| Crystal | Symmetry | Theory | Calculated bandgap difference (lowest direct − fundamental, DD-RSH-CAM) [eV] |
|---|---|---|---|
| SnP2Se2S4 | P1 | DD-RSH-CAM with spin-orbit coupling | 0.27 |